Calculated properties

DFT (r2SCAN) gives AlBeIr2 (space group Fm-3m) (face: (1 0 0), rich: Ir) a surface energy of the most stable (100) termination in the Ir-rich limit of 2.07 J/m² and a work function of the most stable (100) termination in the Ir-rich limit of 4.14 eV.